First-principles data

1. monolayer TeO2 stacked on monolayer GaS: r2SCAN+rVV10 binding energy between the layers 13.82 meV/Å², vertical distance between the layers 3.134 Å, potential step due to the interface dipole 0.014 eV
2. WTeSe on WSe2: r2SCAN+rVV10 binding energy between the layers 17.5 meV/Å², vertical distance between the layers 3.54 Å, potential step due to the interface dipole 0.0286 eV
3. Bi2Se3 on PtSe2: r2SCAN+rVV10 binding energy between the layers 14.33 meV/Å², vertical distance between the layers 3.322 Å
4. monolayer PtSSe stacked on monolayer BiTeCl: r2SCAN+rVV10 binding energy between the layers 11.08 meV/Å², vertical distance between the layers 3.38 Å
5. GaS on BiBrTe: r2SCAN+rVV10 binding energy between the layers 11.8 meV/Å², vertical distance between the layers 3.65 Å
6. monolayer BiTeCl stacked on monolayer WTe2: r2SCAN+rVV10 (remark: unreliable, as it has next to no gap) binding energy between the layers 12.19 meV/Å², vertical distance between the layers 3.545 Å, potential step due to the interface dipole 0.085 eV
7. monolayer arsenene stacked on monolayer PtO2: r2SCAN+rVV10 binding energy between the layers 15.42 meV/Å², vertical distance between the layers 3.028 Å
8. antimonene on TeO2: r2SCAN+rVV10 binding energy between the layers 12.84 meV/Å², vertical distance between the layers 3.315 Å, potential step due to the interface dipole 0.063 eV
9. LaOI on WS2: r2SCAN+rVV10 binding energy between the layers 13.1 meV/Å², vertical distance between the layers 3.61 Å, potential step due to the interface dipole -0.0738 eV